## CoNi₄Si₁₀ in Immm
PBE results
volume of the unit cell: 397.7 Å³
number of atoms in the cell: 30

## Zn₅Se₄Te in I4̄m2
Stillinger-Weber (force field) results
unit cell volume (20 atoms): 479.7 Å³

## Ca₃ScAlSb₄ in Pnnm
r2SCAN results
volume of the unit cell: 1043 Å³
number of atoms in the cell: 36

## TbAl₃ (terbium trialuminide) in R3̄m
r2SCAN results
volume of the unit cell (hexagonal axes, Z = 9): 698.8 Å³

## Ru₂AlGe in P4/mmm
PBEsol results
unit cell volume (Z = 1): 52.79 Å³

## In₃BN₂P₂ in P3m1
vdW-DF2 results
unit cell volume (Z = 1): 149.6 Å³

## InP (indium(III) phosphide) in R3̄m
PBE+D3(BJ) results
unit cell volume (hexagonal axes): 308.9 Å³
number of formula units Z: 6

## zincblende SnGe
GFN1-xTB (tight binding) results
conventional cell volume: 226.2 Å³
number of atoms in the cell: 8